DFT results

* SiP4Se7 (P-3m1): HSE06 (remark: doubtful) computed electronic band gap 0.26 eV
* TiFeCoGa (F-43m): HSEsol computed electronic band gap 0.96 eV
* V6PdPt (Pm-3), 1 + 1 superlattice: HSE06 computed electronic band gap 0.00 eV
* TaCo4Ge5 (P4/mmm): HISS computed electronic band gap 0.00 eV
* KCuS (Pnma): HSE06 computed electronic band gap 2.94 eV
* Bi3SbSe6 (P2_1/m): HSE06 computed electronic band gap 1.46 eV
* Nd4FeOS6 (P6_3mc): HSE06 (remark: 4f levels left out) computed electronic band gap 2.59 eV
* Y2RhPd3Ga4 (P-4m2): r²SCAN computed electronic band gap 0.00 eV